formula	space group	method	long-wavelength refractive index	high-frequency dielectric constant	refractive index at 589 nm	zero-frequency electronic birefringence Δn(0)	double refraction for 589 nm light	Vd
NaZrO(PO4)	C2/c	r2SCAN shifted to the HSE06 gap	1.73	3.00	1.76	0.149	0.162	46